DFT results

| Crystal | Symmetry | Method | Calculated onset above band gap [eV] | Onset of direct absorption at 10 per μm [eV] | Direct absorption at 589 nm [per μm] | Efficiency of an ideal solar cell 0.5 μm thick by direct absorption [%] |
|---|---|---|---|---|---|---|
| Ba2EuRuO6 | C2/m | r²SCAN shifted to the HSE06 gap | 0.09 | 2.41 | 0.00 | 15.3 |